{"compound": "c-ZrO₂ (111) surface", "system": "top layer O, then Zr, from the bulk band edges", "method": "DFT-HSE06", "E_vac − E_VBM [eV]": 7.82}
{"compound": "SnGeSeTe", "space_group": "R3m", "system": "(010) surface, 6.3 Å film", "method": "DFT-HSE06", "E_vac − E_VBM [eV]": 4.69}
{"compound": "NaCuF3", "space_group": "P21/c", "system": "(010) surface, ending in F over F and Na, from the bulk band edges", "method": "DFT-r2SCAN", "E_vac − E_VBM [eV]": 6.18}
{"compound": "lithium thallium bromide (Li₃Tl₂Br₅)", "space_group": "C2/m", "system": "(010)-oriented surface, 6.3 Å slab", "method": "HISS", "E_vac − E_VBM [eV]": 7.11}
{"compound": "Sb3AsS6", "space_group": "Pmc21", "system": "(010) surface, ending in S over As, S, S and Sb, from the bulk band edges", "method": "DFT-HSE06", "E_vac − E_VBM [eV]": 6.71}
{"compound": "magnesium niobium oxide (MgNb₂O₆)", "space_group": "P4₂/mnm", "system": "(100)-oriented surface, top layer 3 O, then MgNb₂, from the bulk band edges", "method": "DFT-r2SCAN", "E_vac − E_VBM [eV]": 7.97}
{"compound": "chalcopyrite In₀.₅Al₀.₅As (110) surface", "space_group": "I4̄2d", "method": "r²SCAN+rVV10", "E_vac − E_VBM [eV]": 5.41}
{"compound": "K₃Ho(PO₄)₂ (100) surface", "space_group": "P2₁/m", "system": "top layer half a plane of K, then O, from the bulk band edges", "method": "DFT-HSE06", "remark": "4f levels left out", "E_vac − E_VBM [eV]": 5.38}
{"compound": "SiO₂ (111) surface", "space_group": "I4̄3m", "system": "top layer half a plane of O, then O, from the bulk band edges", "experiment": "SiO2 (amorphous): surface ionisation energy = 9.4 eV", "method": "DFT-HSE06", "E_vac − E_VBM [eV]": 10.28}
{"compound": "InP", "system": "(100) film, about 14 Å thick, with Sb for the outermost P", "method": "DFT-r2SCAN", "E_vac − E_VBM [eV]": 4.30}
{"compound": "ordered Sc₀.₂₅Al₀.₇₅N (111̄) surface", "space_group": "Cm", "system": "top layer Al₂N₂, then ScAlN₂, from the bulk band edges", "method": "DFT-r2SCAN", "E_vac − E_VBM [eV]": 6.46}
{"compound": "titanium tin oxide (Ti₃Sn₂O₁₀)", "space_group": "Cmm2", "system": "(010)-oriented surface, top layer 5 O, then Ti₆Sn₄O₁₀, from the bulk band edges", "method": "DFT-HSE06", "E_vac − E_VBM [eV]": 8.23}